First-principles data

strontium nitride SrN$_{2}$ in I4/mmm, #139
functional: DFT (PBEsol)
standard entropy at 298.15 K: 72.39 J/(mol K)

calcium ruthenium germanide CaRuGe$_{3}$ in I4mm, #107
functional: r2SCAN meta-GGA
E above hull: 87 meV/atom
cohesive energy per atom: 4.40 eV atom⁻¹
DOS(E$_{F}$): 0.51 per eV per atom
Sommerfeld parameter γ from the bare DOS at E$_{F}$: 6.05 mJ/(mol K²)
density: 6.14 g/cm³

Mg2NiAl3 in P63/mmc
functional: r2SCAN meta-GGA
E above hull: 23 meV/atom
cohesive energy per atom: 3.40 eV atom⁻¹
DOS(E$_{F}$): 0.29 per eV per atom
Sommerfeld parameter γ from the bare DOS at E$_{F}$: 4.14 mJ/(mol K²)
density: 3.22 g/cm³

Y-Mg-Fe compound YMgFe$_{4}$ in F$\bar{4}$3m, #216
functional: r2SCAN meta-GGA
E above hull: 108 meV/atom
cohesive energy per atom: 4.01 eV atom⁻¹
DOS(E$_{F}$): 0.57 per eV per atom
Sommerfeld parameter γ from the bare DOS at E$_{F}$: 8.04 mJ/(mol K²)
density: 5.95 g/cm³

Ir-Pd-Zn-Sn compound IrPdZnSn in I$\bar{4}$m2, #119, (100) surface plane, 6.2 Å slab
functional: PBEsol+DMFT
γ$_{el}$: 4.152 mJ/(mol K²)

La$_{4}$SnCBi in Cmcm, #63
functional: r2SCAN meta-GGA
E above hull: 46 meV/atom
cohesive energy per atom: 4.89 eV atom⁻¹
DOS(E$_{F}$): 0.51 per eV per atom
Sommerfeld parameter γ from the bare DOS at E$_{F}$: 8.47 mJ/(mol K²)
density: 6.68 g/cm³
formation enthalpy with spin-orbit coupling: -0.761 eV atom⁻¹

Mo-Al compound MoAl$_{2}$ in I4/mmm, #139
functional: PBEsol+DMFT
γ$_{el}$: 8.277 mJ/(mol K²)

TaNi4Ga3 in R-3m
functional: r2SCAN meta-GGA
E above hull: 76 meV/atom
cohesive energy per atom: 4.71 eV atom⁻¹
DOS(E$_{F}$): 0.54 per eV per atom
Sommerfeld parameter γ from the bare DOS at E$_{F}$: 10.16 mJ/(mol K²)
density: 10.33 g/cm³
formation enthalpy with spin-orbit coupling: -0.328 eV atom⁻¹

Y6RhBi2 in P-62m
functional: r2SCAN+rVV10
E above hull: 6 meV/atom
cohesive energy per atom: 4.86 eV atom⁻¹
DOS(E$_{F}$): 0.51 per eV per atom
Sommerfeld parameter γ from the bare DOS at E$_{F}$: 10.80 mJ/(mol K²)
density: 6.96 g/cm³
formation enthalpy with spin-orbit coupling: -0.738 eV atom⁻¹

SrCe5P6 in C2/m
functional: r2SCAN+rVV10
E above hull: 0.0 meV/atom
cohesive energy per atom: 5.40 eV atom⁻¹
DOS(E$_{F}$): 1.49 per eV per atom
Sommerfeld parameter γ from the bare DOS at E$_{F}$: 42.1 mJ/(mol K²)
density: 5.18 g/cm³

Sr-La-Zn compound SrLa$_{4}$Zn$_{5}$ in P4/mmm, #123
functional: r2SCAN meta-GGA
E above hull: 16 meV/atom
cohesive energy per atom: 2.79 eV atom⁻¹
DOS(E$_{F}$): 0.78 per eV per atom
Sommerfeld parameter γ from the bare DOS at E$_{F}$: 18.3 mJ/(mol K²)
density: 5.97 g/cm³

CoNi8Ir2 in C2/m
functional: r2SCAN meta-GGA
E above hull: 27 meV/atom
cohesive energy per atom: 5.10 eV atom⁻¹
DOS(E$_{F}$): 1.01 per eV per atom
Sommerfeld parameter γ from the bare DOS at E$_{F}$: 26.2 mJ/(mol K²)
density: 12.13 g/cm³
formation enthalpy with spin-orbit coupling: 0.010 eV atom⁻¹

NiC$_{2}$N$_{4}$H$_{2}$ in Pnnm, #58
functional: r2SCAN meta-GGA
S$_{vib}$ at 50 K: 6.3 J/(mol K)
S$_{vib}$ at 100 K: 27.0 J/(mol K)
S$_{vib}$ at 200 K: 78.3 J/(mol K)
S$_{vib}$ at 298 K: 122.4 J/(mol K)
S$_{vib}$ at 600 K: 225.9 J/(mol K)
S$_{vib}$ at 1000 K: 316.8 J/(mol K)

Ni-Co-Al compound NiCo$_{6}$Al in P4/mmm, #123
functional: PBEsol+DMFT
γ$_{el}$: 77.584 mJ/(mol K²)

Sr-Pt-Au-In compound Sr$_{2}$PtAuIn$_{4}$ in Amm2, #38
functional: r2SCAN meta-GGA
E above hull: 7 meV/atom
cohesive energy per atom: 3.50 eV atom⁻¹
DOS(E$_{F}$): 0.40 per eV per atom
Sommerfeld parameter γ from the bare DOS at E$_{F}$: 7.52 mJ/(mol K²)
density: 8.47 g/cm³
formation enthalpy with spin-orbit coupling: -0.715 eV atom⁻¹

tantalum silicide Ta$_{2}$Si in I4/mcm, #140, element: Ta
functional: r2SCAN, harmonic
ω$_{upper}$/ω$_{lower}$ of the lowest phonon gap (r2SCAN, 1 if none): 1.74
DFT-r2SCAN zero point energy: 41.0 meV/atom
DFT (r2SCAN) vibrational entropy at T = 298 K: 87.3 J/(mol K)
mean vibration frequency of tantalum atoms with the r²SCAN meta-GGA: 137 cm^-1
mean force constant of Ta (r2SCAN): 226 N/m
one-dimensional root-mean-square displacement of tantalum at 0 K from r2SCAN: 0.0273 angstrom
experimental value: standard entropy 105.5 J/(mol K) (298 K)

MgTiNiRh in F-43m
functional: r2SCAN meta-GGA
E above hull: 76 meV/atom
cohesive energy per atom: 4.64 eV atom⁻¹
DOS(E$_{F}$): 0.72 per eV per atom
Sommerfeld parameter γ from the bare DOS at E$_{F}$: 6.76 mJ/(mol K²)
density: 6.93 g/cm³

NiAl with Au on 4 of 10 Ni sites and In on 3 of 10 Al sites
functional: r2SCAN meta-GGA
remark: it fails the test of stability
volume change on formation from the elements: -10.1 %
heat of formation (ΔH$_{form}$): -0.361 eV/atom
E$_{hull}$ (compound itself excluded from the hull): 0.17 eV/atom

Cr2Mn4Zn3C3 in C2/c
functional: r2SCAN meta-GGA
E above hull: 45 meV/atom
cohesive energy per atom: 3.97 eV atom⁻¹
DOS(E$_{F}$): 0.25 per eV per atom
Sommerfeld parameter γ from the bare DOS at E$_{F}$: 7.1 mJ/(mol K²)
density: 6.75 g/cm³

vanadium silicide VSi in P2$_{1}$3, #198
functional: PET-OMAD-S (machine-learned potential)
frequency of the lowest Γ-point optical mode (negative values denote imaginary frequencies): 162.7 cm^-1
directionally averaged linear coefficient of thermal expansion (CTE) at 300 K: 7.307 ppm/K
Grüneisen γ(300 K): 1.417
constant-pressure heat capacity at 300 K: 43.34 J/(mol K)
standard entropy at 298.15 K: 44.56 J/(mol K)

Mg5ZnIn in P4/mmm
functional: r2SCAN meta-GGA
E above hull: 67 meV/atom
cohesive energy per atom: 1.81 eV atom⁻¹
DOS(E$_{F}$): 0.37 per eV per atom
Sommerfeld parameter γ from the bare DOS at E$_{F}$: 6.09 mJ/(mol K²)
density: 3.23 g/cm³

Ta-V-Fe compound Ta$_{2}$VFe$_{3}$ in R$\bar{3}$m, #166, biaxial ε$_{∥}$ = +4.5%, (0001) plane
functional: PBEsol+DMFT
γ$_{el}$: 23.682 mJ/(mol K²)

amorphous Si87Mg13 oxynitride with 43% N
functional: r2SCAN+rVV10
remark: a learned potential made the glass
S$_{vib}$(300 K): 1.48 k_B per atom
phonon zero-point energy: 105 meV/atom

AgTeO$_{4}$ in P2$_{1}$/c, #14
functional: r2SCAN meta-GGA
constant-volume heat capacity at 50 K: 17.4 J/(mol K)
constant-volume heat capacity at 100 K: 47.4 J/(mol K)
constant-volume heat capacity at 200 K: 90.6 J/(mol K)
constant-volume heat capacity at 298 K: 114.6 J/(mol K)
constant-volume heat capacity at 600 K: 138.6 J/(mol K)
constant-volume heat capacity at 1000 K: 145.8 J/(mol K)